Computed values

NaCd2InSe2S2 (#42) was studied in PET-MAD-S 1.6 (machine-learned potential), where its unit cell volume equals 883.5 Å³ and its number of formula units Z equals 4.
Zr3Mn (P4/mmm) was studied in r²SCAN, where its unit cell volume (Z = 1) equals 85.00 Å³.
Within r²SCAN, Cu2In2Sn (P-3m1) is found to have a unit cell volume of 100.4 Å³ and a number of formula units Z of 1.
Ba2CuZrSe5 (#36) was studied in r2SCAN+rVV10, where its unit cell volume (Z = 4) equals 974.2 Å³.
Within r²SCAN, AsGaS2Te (Imm2) is found to have a unit cell volume (20 atoms) of 553.4 Å³.
Ca9Y3Co4O24 (#1) was studied in r2SCAN+U, where its unit cell volume equals 497.2 Å³, its number of formula units Z equals 1 and its volume per atom equals 12.43 Å³.
Within TM, Sc6Ir3NiPd2 (#65) is found to have a unit cell volume (24 atoms) of 402.0 Å³.
Within r²SCAN, AgCu2SbS4 (I-42m) is found to have a unit cell volume (Z = 2) of 333.3 Å³.